First-principles data

lithium bifluoride (LiHF$_2$) (R-3m, rhombohedral); SevenNet-l3i5 (machine-learned potential); unit-cell volume (hexagonal axes, 12 atoms): 106.8 Å³
PbZnS2 (R-3m); PW91; unit-cell volume (hexagonal axes, Z = 3): 255.9 Å³; volume per atom: 21.33 Å³